First-principles data

## O₁₃Ti₅V₂ (space group P-1, triclinic)
r2SCAN+U results
unit cell volume (40 atoms): 418.4 Å³

## Al₂C₄Hf₃Nb₃ (space group P3m1, trigonal)
SevenNet-0 (machine-learned potential) results
unit cell volume: 175.4 Å³
number of atoms in the cell: 12
volume per atom: 14.61 Å³